DFT results

- Nb(100)/1L BiOBr: r2SCAN+rVV10 (remark: the sheet didn't stay whole) work per unit area to rigidly separate the interface 0.971 J/m2, interfacial spacing 2.45 Å, WF of the contact 3.723 eV, vacuum-level shift ΔE$_{vac}$ upon sheet adsorption 0.398 eV
- Pb(111)/1L SnSe$_2$: r2SCAN+rVV10 work per unit area to rigidly separate the interface 0.629 J/m2, interfacial spacing 2.893 Å, WF of the contact 3.934 eV